Calculated properties

DFT-r2SCAN predicts that NiCuZn2 [Cmmm] has a hull distance of 12 meV per atom, an atomization energy per atom of 3.04 eV per atom, a D(E_F) of 0.42 per eV per atom, an unrenormalized Sommerfeld coefficient γ_0 of 3.92 mJ/(mol K²) and a mass per unit volume of 8.76 g/cc.
DFT-r2SCAN gives Au1 Nb1 Rh1 Ta1 [P4mm] a hull distance of 51 meV per atom, an atomization energy per atom of 6.12 eV per atom, a D(E_F) of 0.70 per eV per atom, an unrenormalized Sommerfeld coefficient γ_0 of 6.56 mJ/(mol K²), a mass per unit volume of 14.14 g/cc and a DFT+SOC formation energy of -0.325 eV per atom.